Calculated properties

1. amorphous Y2O3, Ga on Y's site: HSE06 (remark: this method failed its lab check; a learned potential made the glass) standard deviation over sites of the transition level above valence band (0/-1) 0.33 eV, standard deviation over sites of the transition level above valence band (-1/-2) 0.39 eV, standard deviation over sites of the transition level above valence band (0/-2) 0.28 eV
2. amorphous Si3N4, Rh on Si's site: HSE06 (remark: this method failed its lab check in oxides; a learned potential made the glass) standard deviation over sites of the transition level above valence band (+1/0) 0.37 eV, standard deviation over sites of the transition level above valence band (0/-1) 0.41 eV, standard deviation over sites of the transition level above valence band (-1/-2) 0.71 eV, standard deviation over sites of the transition level above valence band (-2/-3) 0.94 eV, standard deviation over sites of the transition level above valence band (0/-2) 0.48 eV
3. amorphous Si₂N₂O, Hf atom occupying a Si site (HfSi): HSE06 (remark: this method failed its lab check in oxides; a learned potential made the glass; the carrier often lies away from the defect) standard deviation over sites of the transition level above valence band (+1/0) 0.31 eV
4. amorphous GeO₂, Hf atom occupying a Ge site (HfGe): HSE06 (remark: this method failed its lab check; a learned potential made the glass; only 3 of 6 sites gave a value; the carrier often lies away from the defect) standard deviation over sites of the transition level above valence band (0/-1) 0.53 eV
5. amorphous SiO₂, In atom occupying a Si site (InSi): HSE06 (remark: this method failed its lab check; a learned potential made the glass; HSE06 spreads holes too much in silica) standard deviation over sites of the transition level above valence band (0/-1) 0.12 eV
6. amorphous Al₂O₃, C in an interstitial position (Cᵢ): HSE06 (remark: this method failed its lab check; a learned potential made the glass) standard deviation over sites of the transition level above valence band (+3/+2) 0.50 eV, standard deviation over sites of the transition level above valence band (+2/+1) 0.51 eV, standard deviation over sites of the transition level above valence band (+1/0) 0.64 eV, standard deviation over sites of the transition level above valence band (0/-1) 0.25 eV, standard deviation over sites of the transition level above valence band (-1/-2) 0.19 eV, standard deviation over sites of the transition level above valence band (-2/-3) 0.61 eV
7. amorphous ZnSnO3, C on O's site: HSE06 (remark: this method failed its lab check; a learned potential made the glass; only 3 of 6 sites gave a value) standard deviation over sites of the transition level above valence band (+1/0) 0.14 eV
8. amorphous Ta₂O₅, F in an interstitial position (Fᵢ): HSE06 (remark: this method failed its lab check; a learned potential made the glass) standard deviation over sites of the transition level above valence band (0/-1) 0.21 eV